We ran SCAN+rVV10 on NaRbK2OI2 (space group I4mm) and found that its unit cell volume (14 atoms) is 465.1 Å³.
We ran GGA-PBE on trirutile Cr2TeO6 and found that its unit cell volume (18 atoms) is 192.8 Å³ and its volume per atom is 10.71 Å³.
We ran GGA-PBEsol on LaLuO3 (space group P3m1) and found that its unit cell volume is 71.73 Å³ and its number of formula units Z is 1.
We ran r²SCAN on Sr24Hf3TcO32 (space group Pm-3m) and found that its unit cell volume (60 atoms) is 1034 Å³.